DFT results

Compound	Space group	Case	Method	Remark	Result
Os3Ge3As4	Im-3m	(211) surface	the study of a molecule's splitting in DFT (r2SCAN, on a path from the gas that only a learned potential relaxed)	on (211)	DFT-r2SCAN reaction barrier for H2 dissociation starting from the free molecule and clean surface 0 eV
Zn3BeS4(1 0 2)	I-42m	-	r2SCAN meta-GGA	on (102), next to S and Zn	DFT-r2SCAN reaction barrier for H2 dissociation starting from the free molecule and clean surface 1.068 eV; activation barrier Ea for H2(ads) dissociation calculated with the r2SCAN functional 1.14 eV; r2SCAN transition-state energy for H2 dissociation 1.07 eV; r2SCAN dissociative adsorption energy of H2 (adjacent fragments) 0.84 eV